DFT results

Task: estimate the HSE06 + spin-orbit coupling result for p-type carriers in trigonal SrZn2P2 [P-3m1, #164].
Answer: Seebeck coefficient at 300 K (doping 1e+18 per cm³) 442 μV/K, Seebeck coefficient at 300 K (doping 1e+19 per cm³) 254 μV/K, Seebeck coefficient at 300 K (doping 1e+20 per cm³) 101 μV/K and Seebeck coefficient at 300 K (doping 1e+21 per cm³) 34 μV/K

Q: What does DFT (r2SCAN) give for tetragonal NdIrSi3 [I4mm, #107]?
A: The states at the Fermi level is 0.27 per eV per atom.

Q: What does DFT (r2SCAN) give for tetragonal Y2RuCuC [P4/mmm, #123]?
A: The volume is 18.7 Å³/atom.

Task: estimate the HSE06 + spin-orbit coupling result for electrons in Be2SnSiP4 [I-4].
Answer: highest power factor over relaxation time (with a coefficient of at least 100 microvolt per K, 300 K) 3.1 ×10¹⁰ W/(m K² s)

Task: estimate the r²SCAN and r²SCAN+rVV10 result for orthorhombic BaBAsS4 [Pnma, #62].
Answer: electronic permittivity 5.04, ionic permittivity 5.72, refractive index 2.25, birefringence 0.499, reflectance below the gap 0.147 and electronic polarisability 23.6 Å³ per formula unit

Task: estimate the r²SCAN+D4 result for orthorhombic SrO2 [Cmcm, #63] (uniaxial ε_[100] = -3%, ε_⊥ = 0).
Answer: theoretical smallest direct gap 3.436 eV

Task: estimate the DFT (r2SCAN) result for tetragonal Ba2SrTi2O7 [I4/mmm, #139] (remark: has imaginary modes; without LO-TO splitting).
Answer: highest zone-center phonon frequency 697 cm-1

Task: estimate the GW (G0W0 from r²SCAN) result for triclinic C8H26Al2N4 [P-1, #2] (at 4.5 GPa).
Answer: theoretical band gap 6.13 eV

Task: estimate the r²SCAN+rVV10 with HSE06 band edges result for ZnSnAs2(110) (I-42d) on an Ar(100) (Fm-3m) substrate, lattice match 3.
Answer: valence offset (film less substrate) 5.90 eV and conduction offset (film less substrate) -3.87 eV

Task: estimate the DFT (r2SCAN) result for hexagonal BaYSi4N7 [P63mc, #186].
Answer: largest longitudinal e 0.17 C/m², largest longitudinal d 0.8 pC/N, largest shear d 1.4 pC/N, size of hydrostatic d 0.5 pC/N, largest longitudinal g 7.6 mV m/N and largest thickness coupling k2 0.1 %

Q: What does DFT (PBEsol) give for half-Heusler ZrPdGe [F-43m]?
A: The volume is 18.8 Å³/atom.

Task: estimate the r²SCAN+rVV10 result for tetragonal MgBeTe2 [I-42d, #122] (evaluated at temperature T = 600 K).
Answer: frequency below which heat is carried (50%) 48 cm-1 and frequency below which heat is carried (90%) 99 cm-1

Task: estimate the DFT (r2SCAN) result for HfPd3 [R-3m].
Answer: interband ε2 (3 eV) 25 and interband ε2 (5 eV) 9.1

Task: estimate the DFT (r2SCAN) result for hexagonal Er5Si3 [P63/mcm, #193].
Answer: shear modulus 62 GPa and Young's modulus 148 GPa

Task: estimate the DFT (r2SCAN) result for Cr2P [P-62m].
Answer: mean interband ε2 from 800 to 2500 nm 28

Q: What does r²SCAN+SOC give for Ru4ZnGa5 [P4/mmm]?
A: The formation energy is -0.27 eV/atom.

Task: estimate the DFT (r2SCAN) result for hexagonal Ti6RuAs2 [P-62m, #189].
Answer: resistivity times mean free path along worst axis 31.4 ×10⁻¹⁶ Ω m² and spin polarisation of current 23 %

Q: What does r²SCAN+U give for a disordered solid solution of Fe0.75In1.25O3 [R-3c, #167]?
A: The mixing energy is 40.8 meV/atom, the interaction parameter is 0.436 eV per shared site, the density is 6.58 g/cm³ and the volume above Vegard's law is 0.5 %.

Q: What does DFT (r2SCAN) give for the (101) facet of tetragonal SmCoGa5 [P4/mmm, #123] (terminated by half a layer of Sm over Ga)?
A: The tensile surface stress averaged over directions is 1.6 N/m.

Q: What does r²SCAN+rVV10 give for Mo0.5W0.5Se2/ZrSe2 bilayer?
A: The binding energy is 15.8 meV/Å², the spacing is 3.46 Å and the interface dipole is -0.0850 eV.

Q: What does r²SCAN, from the Fermi surface give for tetragonal Ru3Si4 [I4122, #98]?
A: The mean plasma frequency is 2.18 eV.

Task: estimate the hybrid DFT (HSE06) result for orthorhombic HfZrTi2As2 [Cmmm, #65] (remark: doubtful: it includes the strain energy of another functional's geometry).
Answer: formation energy -1.08 eV/atom

Q: What does hybrid DFT (HSE06) give for Si5C3 [R3m] (+2% uniaxial strain along [0001]) (remark: doubtful: the cell isn't fully relaxed)?
A: The theoretical band gap is 0.00 eV.

Q: What does r²SCAN+rVV10 give for orthorhombic Sc3ZrSb4 [Cmmm, #65]?
A: The mean interband ε2 from 800 to 2500 nm is 11.